{"compound": "TiPd₈Al₂", "space_group": "Immm, #71", "method": "r2SCAN", "enthalpy of formation [eV per atom]": -0.7}
{"compound": "HfTiSi₂O₈", "space_group": "I4̄m2, #119", "method": "LDA", "enthalpy of formation [eV per atom]": -3.4}
{"compound": "Tl₂TeI₆", "space_group": "P2₁/c, #14", "method": "r2SCAN+rVV10, corrected for spin-orbit coupling", "enthalpy of formation [eV per atom]": -0.4}
{"compound": "Sc₄Cr₂O₉", "space_group": "P3̄c1, #165", "method": "r2SCAN", "enthalpy of formation [eV per atom]": -3.3}
{"compound": "CaY₃Bi₄", "space_group": "P2/c, #13", "method": "r2SCAN+rVV10", "enthalpy of formation [eV per atom]": -1.1}
{"compound": "orthorhombic chromium vanadate", "space_group": "Cmcm, #63", "method": "HSE06", "enthalpy of formation [eV per atom]": -2.4}
{"compound": "PtTe", "space_group": "P6₃/mmc, #194", "method": "r2SCAN+rVV10", "enthalpy of formation [eV per atom]": -0.2}
{"compound": "Be₂GeSiAs₄", "space_group": "I4̄, #82", "method": "PET-OMat-S (machine-learned potential)", "enthalpy of formation [eV per atom]": -0.2}